Calculated properties

| Compound | Symmetry | Method | Result | observed |
|---|---|---|---|---|
| monoclinic SSeSn | P2/m | r2SCAN+rVV10 | ρ_calc 5.14 g/cm³; formation energy with respect to competing phases 7 meV atom⁻¹; cohesive energy 3.56 eV atom⁻¹ | - |
| trigonal C5Mg2Zr4 | P-3m1 | r²SCAN | ρ_calc 5.41 g/cm³; formation energy with respect to competing phases 143 meV atom⁻¹; cohesive energy 6.43 eV atom⁻¹; density of states at the Fermi energy 0.12 per eV per atom | - |
| KAcF4 | P4/mmm | r²SCAN | ρ_calc 5.17 g/cm³; formation energy with respect to competing phases 18 meV atom⁻¹; cohesive energy 5.35 eV atom⁻¹ | - |
| ZrF3 | P63/mcm | rev-vdW-DF2 | ρ_calc 4.02 g/cm³; formation energy with respect to competing phases 334 meV atom⁻¹; density of states at the Fermi energy 0.40 per eV per atom | ZrF3 (phase not stated): density = 4.26 g/cm³ |